At the hybrid DFT (HSE06) level, U2N2Te (101) (No. 139) (thickness t = 11.0 Å) (remark: doubtful: it includes the strain energy of another functional's geometry) shows a surface energy σ of 0.9 J m-2.

At the DFT (r2SCAN) level, Sc2HfGaC (P4/mmm) shows a luminous transmittance T_lum for a 10 nm thin film of 19 %, a hyperbolic window width of 0.01 eV and an average interband ε₂ between 800 and 2500 nm of 3.2.

At the DFT (r2SCAN) level, BaYBO4 (No. 11) shows a mean Ba Bader volume of 22.9 Å³, a mean Y Bader volume of 11.9 Å³, a mean B Bader volume of 1.2 Å³ and a mean O Bader volume of 13.5 Å³.

According to DFT-PBEsol, Li2Sc2CO2 (No. 166) has a magnetization M of 0.0 μB per atom.